DFT results

Within DFT-r2SCAN, VCrAlC [P-6m2] is found to have a main component Vzz of the EFG tensor at V of 1.95 ×10²¹ V/m², a V quadrupolar asymmetry parameter ηQ of 0.20, an absolute value of the nuclear quadrupole coupling constant of vanadium of 2.46 MHz, a highest nuclear quadrupole resonance frequency of vanadium of 0.524 MHz, a main component Vzz of the EFG tensor at Cr of -0.91 ×10²¹ V/m² and a Cr quadrupolar asymmetry parameter ηQ of 0.35.

Within DFT-r2SCAN, Fe3Pt [P-6m2, No. 187] is found to have a ΔEf of 0.0 eV per atom.

The V_{N} defect in Fr4ReN3 [C2/c, No. 15] (Wyckoff 4e, x = 0, y = 0.85, z = 0.25) was studied in r²SCAN+rVV10 with HSE06 band edges (remark: The perfect crystal gains by a distortion that a defect or a carrier set off in another calculation, so it is probably unstable at 0 K, and these numbers are for the undistorted form), where its number of unpaired electrons in the +2 charge state equals 1, its number of unpaired electrons in the +1 charge state equals 2 and its number of unpaired electrons in the 0 charge state equals 1.

Sr2PdPtAu2Al4 [Amm2] (on the lattice of Ca2PdPtAu2Al4) was studied in DFT-PBEsol, where its computed energy gap equals 0.0 eV.

Within DFT-r2SCAN, SrY4Al5 [P4/mmm] is found to have a D(EF) of 0.40 per eV per atom.

Na2MnF5 [P21/c, No. 14] was studied in r²SCAN+U, where its splitting between the top valence band and the next same-spin band equals 0.02 eV.

Within DFT-HSE06, the Al_{i} defect in cubic AlP is found to have a zero-phonon transition energy for hole capture by the q = +2 defect of 0.88 eV, a Franck-Condon shift dFC for capture of a hole by a center of charge +2 of 0.15 eV, a luminescence peak if a centre of charge +2 captures a hole radiatively of 0.73 eV and a PL band width W(300 K) for hole capture by the +2 state of 0.21 eV.

Within r²SCAN+U, AgCuF4 [P21/c, No. 14] is found to have a main component Vzz of the EFG tensor at Ag of -14.4 ×10²¹ V/m², an Ag quadrupolar asymmetry parameter ηQ of 0.24, a main component Vzz of the EFG tensor at Cu of -22.7 ×10²¹ V/m², a Cu quadrupolar asymmetry parameter ηQ of 0.07, an absolute value of the nuclear quadrupole coupling constant of copper of 121 MHz and a highest nuclear quadrupole resonance frequency of copper of 60.4 MHz.

InSbF6 [C2/m, No. 12] (-1.5% axial strain in the [100] direction) was studied in DFT-PBEsol (remark: doubtful), where its hole effective mass mh* harmonically averaged over directions equals 1.226 m₀.

Zn7Al5 [C2/m, No. 12] was studied in DFT-r2SCAN, where its real part of the dielectric constant at a wavelength of 633 nm equals -47 and its imaginary part of the dielectric constant at a wavelength of 633 nm equals 27.

Within MACE-MPA-0 (machine-learned potential), VRhGa [I4mm, No. 107] is found to have a C44 of 93.74 GPa, a Poisson's ratio (Hill) of 0.291, a longitudinal acoustic velocity (polycrystalline average) of 5.357 km/s, a transverse elastic wave velocity in the polycrystal of 2.907 km/s and a θD^el of 400.6 K.

La2Te4SeS [Amm2, No. 38] was studied in r²SCAN+rVV10, where its DOS(EF) (with SOC) equals 0.16 per eV per atom.

Within r²SCAN+rVV10, CsBaVTe4 [P21/m] is found to have a 5p orbital population per Cs atom (occupied states) of 6.0, a mean energy of the filled cesium 5p states measured from the valence band edge of -8.55 eV, a 5p orbital population per Ba atom (occupied states) of 6.0, a mean energy of the filled barium 5p states measured from the valence band edge of -13.41 eV, a 3d orbital population per V atom (occupied states) of 3.8 and a mean energy of the filled vanadium 3d states measured from the valence band edge of -2.16 eV.

Within PET-OMAD-S (machine-learned potential), Cd4STe3 [Amm2] is found to have a ΔEf of -0.4 eV per atom.

Within r²SCAN + SOC, TmCuGe [P63/mmc, No. 194] (remark: The undoped crystal's own electrons and holes change the coefficient by 10 μV/K or more up to 10²¹ per cm³ at 300 K, up to 10²¹ at 600 K and up to 10²¹ at 900 K, and the second set's often at heavier doping and lower temperature too. Those values, of which some even have their sign reversed, hang on the overlap, and on giving electrons and holes the same relaxation time. r2SCAN can close a real gap. In the DFT code and without spin-orbit coupling, HSE06 gives these bands no gap) is found to have an intrinsic Seebeck coefficient along the a axis at 300 K of -14 μV/K, an intrinsic Seebeck coefficient along the a axis at 600 K of -25 μV/K, an intrinsic Seebeck coefficient along the a axis at 900 K of -31 μV/K, an intrinsic Scc(300 K) of -2 μV/K, an intrinsic Scc(600 K) of -17 μV/K and an intrinsic Scc(900 K) of -35 μV/K.

Within DFT-r2SCAN, BaBiO2I [Cmcm, No. 63] (for T = 600 K) is found to have an ω at 50% κph accumulation of 41 cm⁻¹ and an ω at 90% κph accumulation of 321 cm⁻¹.

NaO3 [Imm2, No. 44] was studied in DFT-r2SCAN, where its ΔEf equals -0.6 eV per atom.

Within r²SCAN+DMFT at 600 K with a fixed double counting, paramagnetic, NbMn4P5 [P-6m2, No. 187] (double counting: fixed, bands: r2scan, kelvin: 600) is found to have an Eg (DMFT, paramagnetic) of 0.0 eV and a largest instantaneous local magnetic moment along one axis from DMFT of 2.76 μ_B.

amorphous aluminum silicon oxynitride (Si/(Al+Si) = 0.05, N/(N+O) = 0.23) was studied in r²SCAN+rVV10 (remark: a learned potential made the glass), where its harmonic specific heat at 100 K equals 0.212 kJ/(kg K), its harmonic specific heat at 150 K equals 0.384 kJ/(kg K), its harmonic specific heat at 200 K equals 0.540 kJ/(kg K), its harmonic specific heat at 250 K equals 0.670 kJ/(kg K), its harmonic specific heat at 300 K equals 0.774 kJ/(kg K) and its harmonic specific heat at 400 K equals 0.920 kJ/(kg K).

Within DFT-r2SCAN, Na2PtC2 [P-3m1, No. 164] (for T = 600 K) is found to have a median mean free path of heat-carrying phonons of 17 nm, a median speed of heat-carrying phonons of 5.7 km/s and a κ-weighted median phonon relaxation time of 2.4 ps.

Within DFT-r2SCAN, Ca3Sc2Hf5N10 [C2/m, No. 12] is found to have a density of 8.38 g cm⁻³, a cohesive energy Ec of 6.61 eV per atom and a DOS(EF) of 0.132 per eV per atom.

The (210) surface of half-Heusler ScNiBi [F-43m] (no spin) was studied in DFT-r2SCAN, where its γ_surf equals 1.4 J m⁻².

Ti2Sn3 [Cmce, No. 64] was studied in DFT-r2SCAN, where its K0 equals 95 GPa.

Within DFT-r2SCAN, Li2Mg3NpS6 [C2/m, No. 12] is found to have a mean Bader charge on lithium atoms of 0.91 e, a mean Bader charge on magnesium atoms of 1.71 e, a mean Bader charge on neptunium atoms of 2.05 e and a mean Bader charge on sulfur atoms of -1.50 e.